Computed values

Compound; Symmetry; Method; Remark; Result; measured
TbAsO₄(110) [I4₁/amd] with a MgSiN₂(100) [Pna2₁] overlayer; -; r2SCAN+rVV10 with HSE06 band edges; 4f levels left out; "valence band step from TbAsO₄ to MgSiN₂ 1.84 eV; conduction band step from TbAsO₄ to MgSiN₂ 1.43 eV"; -
barium metastannate (BaSnO₃); R3̄m; r2SCAN; -; "calculated lowest direct bandgap 3.17 eV; calculated Eg (with SOC) 3.06 eV"; "BaSnO3 (Pm-3m): smallest direct gap = 3.5 eV (single crystal, onset of direct absorption, approximate, ellipsometry); BaSnO3 (cubic): band gap = 2.95 eV (single crystal, indirect, undoped, optical absorption)"